Simulation summary

HSE06 hybrid DFT run on CrCu₂ScN (P4/mmm) (remark: doubtful) finished: bulk modulus = 111 GPa
r2SCAN+rVV10 run on Sr₂Sb (I4/mmm) finished: bulk modulus = 31 GPa
r2SCAN meta-GGA run on CaTi₂Rh₃ (P4/mmm) finished: bulk modulus = 131 GPa
rVV10 run on InGa₃TeSe₂S (Cm) finished: bulk modulus = 28 GPa
PET-OMat-S (machine-learned potential) run on TiAg₂Al (P4/mmm) finished: bulk modulus = 102 GPa
PET-MAD-S 1.6 (machine-learned potential) run on Pd₅AuSb (P4/mmm) finished: bulk modulus = 144 GPa
r2SCAN meta-GGA run on MgZr(PO₄)₂·4H₂O (P1̄) finished: bulk modulus = 44 GPa
r2SCAN meta-GGA run on Bi₂GaAlO₆ (P2₁/c) finished: bulk modulus = 188 GPa